## HfTaV2Ge2 [P4mm]
r²SCAN results
conventional cell volume (Z = 1): 94.39 Å³

## Ga6 In1 P4 Sb3 [Cm, monoclinic]
PET-OMat-S+D3(BJ) (machine-learned potential) results
conventional cell volume (Z = 2): 678.3 Å³

## Bi1 In1 Nb1 Te5 [P1, triclinic]
r2SCAN+rVV10 results
conventional cell volume (64 atoms): 2118 Å³

## Cu3GeTa2NbO11 [C2/c]
r2SCAN+U results
conventional cell volume (72 atoms): 814.3 Å³
volume per atom: 11.31 Å³